Task: estimate the r²SCAN result for Ba2IrH5 (space group P4/nmm, #129).
Answer: conventional cell volume (16 atoms) 261.9 Å³

Task: estimate the HSE result for Nb2Co2GaSb (space group I-42d, #122).
Answer: conventional cell volume 384.8 Å³ and number of atoms in the cell 24

Task: estimate the r²SCAN+U result for CeMnCl3F3 (space group Cc, #9).
Answer: unit cell volume 718.7 Å³, number of atoms in the cell 32 and volume per atom 22.46 Å³

Q: What does GGA-PBEsol give for YNiAl (space group P-62m, #189)?
A: The cell volume (9 atoms) is 158.4 Å³.

Q: What does LDA give for MgSnO2 (space group Imma, #74)?
A: The unit-cell volume (16 atoms) is 256.6 Å³.

Q: What does r²SCAN+U give for Ba8V7O22 (space group C2/m, #12)?
A: The conventional cell volume is 1109 Å³, the number of atoms in the cell is 74 and the volume per atom is 14.98 Å³.

Q: What does r²SCAN give for Ga7As4Sb3 (space group R3m, #160)?
A: The unit-cell volume (hexagonal axes) is 1064 Å³, the number of atoms in the cell is 42 and the volume per atom is 25.34 Å³.

Task: estimate the WC result for SrSe2 (space group I4/mcm, #140).
Answer: cell volume (12 atoms) 325.0 Å³

Task: estimate the r²SCAN result for Sc3CrPd12 (space group P4/mmm).
Answer: unit cell volume 247.7 Å³ and number of formula units Z 1

Q: What does r²SCAN+rVV10 give for Sr2LaN2 (space group R-3m, #166)?
A: The cell volume V (hexagonal axes) is 371.6 Å³ and the number of formula units Z is 3.

Q: What does r²SCAN give for CdSnBi2 (space group Pmmn, #59)?
A: The volume of the conventional unit cell is 235.3 Å³ and the number of atoms in the cell is 8.

Q: What does r²SCAN give for Ba3Pt2Ag3 (space group Cmcm)?
A: The volume of the unit cell is 944.3 Å³ and the number of formula units Z is 4.